- BaLa₄S₆ (Cmcm): r2SCAN+rVV10 resistivity × MFP, worst axis 607 ×10⁻¹⁶ Ω m²
- V₂MoMn₃ (P4/mmm): r2SCAN volume per atom 13.5 Å³ per atom
- La₃CrAl₃Ge₂ (P-62m): r2SCAN second-order elastic constant C11 111 GPa, second-order elastic constant C12 36.7 GPa, second-order elastic constant C13 50.4 GPa, second-order elastic constant C33 154 GPa, second-order elastic constant C44 75.0 GPa
- CsTa₄S₈ (R-3m): r2SCAN+rVV10 total DOS at the Fermi energy calculated with SOC 0.60 per eV per atom
- RuRhGa₂ (Fm-3m), (110) face, top layer RuRhGa₂, then RuRhGa₂: r2SCAN outward displacement of the outermost Ru atoms relative to the slab centre -0.08 Å, outward displacement of the outermost Rh atoms relative to the slab centre -0.08 Å, outward displacement of the outermost Ga atoms relative to the slab centre 0.06 Å
- Hf₂Au₂In (P4₂/mnm), (101) face, t_film = 10.2 Å: vdW-DF-cx mean density of states in a window of roughly ±0.2 eV centred on E_F 0.611 states/eV per atom
- F-43m CdS(110) on R-3m Sr2NI(10-14): r2SCAN+rVV10 work of separation 0.69 J m-2, minimum distance across the interface d_min 2.29 Å, interfacial dipole shift 1.42 eV
- P4mm BaTiO3(100) on Pmn21 AgCu2PS4(010): r2SCAN+rVV10 minimum distance across the interface d_min 1.92 Å
- Y3FeAg (P21/m): r2SCAN volume dependence of the magnetic moment, ∂ln m/∂ln V 0.74, B 56.5 GPa
- CoPd5As (P4/mmm): r2SCAN imaginary part of the interband dielectric function at 0.5 eV 34, imaginary part of the interband dielectric function at 0.75 eV 34, imaginary part of the interband dielectric function at 1 eV 37, imaginary part of the interband dielectric function at 1.25 eV 41, imaginary part of the interband dielectric function at 1.5 eV 32, imaginary part of the interband dielectric function at 2 eV 25
- La₂Pd₃InGa₄ (P-4m2): r2SCAN bare intraband plasma frequency ħω_p 4.13 eV, lowest unscreened intraband plasma energy over electric-field directions 2.66 eV, lowest volume plasmon energy E_p 12.77 eV, plasmonic quality factor −ε_1/ε_2 at 633 nm 0.29, solar-weighted absorptance of an optically thick sample 39 %, visible light transmittance of a 10 nm film 31 %
- KHgCdGaPo4 (I-4): HSE06+D3 calculated VBM–CBM gap 0.00 eV